At the r²SCAN + spin-orbit coupling level, BeP2 [P21/c] shows a thermopower S (undoped, best-conducting direction, 600 K) of 47 μV K⁻¹, a Seebeck coefficient α without doping (second most conductive axis, T = 600 K) of 186 μV K⁻¹, a Seebeck coefficient α without doping (second most conductive axis, T = 900 K) of 158 μV K⁻¹, an intrinsic thermopower along the third most conductive direction at 600 K of -440 μV K⁻¹ and an intrinsic thermopower along the third most conductive direction at 900 K of -285 μV K⁻¹. At the r²SCAN + spin-orbit coupling level, orthorhombic Nb(S2)(P2S6) [Cmce] (remark: The undoped crystal's own electrons and holes change the coefficient by 10 μV/K or more up to 10¹⁸ per cm³ at 900 K, and the second set's often at heavier doping and lower temperature too. Those values hang on the gap, and on giving electrons and holes the same relaxation time. r2SCAN usually makes a gap too narrow. HSE06 gives these bands a gap of 2.25 eV; The holes are so heavy that they may hop rather than move in bands, which the calculation assumes) shows an undoped b-axis Seebeck coefficient at 900 K of -891 μV K⁻¹ and an undoped c-axis Seebeck coefficient at 900 K of -900 μV K⁻¹. According to HSE06 + spin-orbit coupling, gray arsenic [R-3m] has a Seebeck coefficient α at 300 K without doping of 9 μV K⁻¹, a Seebeck coefficient α at 600 K without doping of 15 μV K⁻¹ and a Seebeck coefficient α at 900 K without doping of 14 μV K⁻¹. According to r²SCAN + spin-orbit coupling, hexagonal Sr3CrN3 [P6_3/m] (remark: The undoped crystal's own electrons and holes change the coefficient by 10 μV/K or more up to 10²⁰ per cm³ at 300 K, up to 10²¹ at 600 K and up to 10²¹ at 900 K, and the second set's often at heavier doping and lower temperature too. Those values, of which some even have their sign reversed, hang on the overlap, and on giving electrons and holes the same relaxation time. r2SCAN can close a real gap. HSE06 gives these bands no gap) has a Seebeck coefficient α at 300 K without doping of -5 μV K⁻¹, a Seebeck coefficient α at 600 K without doping of -7 μV K⁻¹ and a Seebeck coefficient α at 900 K without doping of -8 μV K⁻¹. At the HSE06 + spin-orbit coupling level, BaAgBiTe3 [P21/m] shows a Seebeck coefficient α at 300 K without doping of -530 μV K⁻¹, a Seebeck coefficient α at 600 K without doping of -288 μV K⁻¹ and a Seebeck coefficient α at 900 K without doping of -204 μV K⁻¹.